DFT results

Task: estimate the r2SCAN meta-GGA result for ScZr₄In (space group Cmmm, No. 65).
Answer: volume of the conventional unit cell 276.2 Å³ and number of atoms in the cell 12

Q: What does DFT (PBE) give for YBiAl₂O₆ (space group I4̄2m, No. 121)?
A: The unit cell volume is 214.0 Å³ and the number of atoms in the cell is 20.

Task: estimate the HSE12s result for Nb₂PtPd₃ (space group Pmm2, No. 25).
Answer: conventional cell volume 92.45 Å³ and number of formula units Z 1

Task: estimate the SevenNet-0 (machine-learned potential) result for SrMoF6 (space group R-3m).
Answer: conventional cell volume (hexagonal axes, 24 atoms) 344.2 Å³ and volume per atom 14.34 Å³

Task: estimate the r²SCAN+rVV10 result for bismuth telluride bromide (space group Pnma, No. 62).
Answer: conventional cell volume (12 atoms) 402.4 Å³

Task: estimate the optB88-vdW result for WSeTe (space group Pm, No. 6).
Answer: unit cell volume (Z = 4) 295.8 Å³

Task: estimate the r2SCAN meta-GGA result for CoTa2O7 (space group I-4m2).
Answer: cell volume (20 atoms) 252.6 Å³

Q: What does DFT (PBEsol) give for Ge₂C (space group Imm2, No. 44)?
A: The unit cell volume (12 atoms) is 178.4 Å³.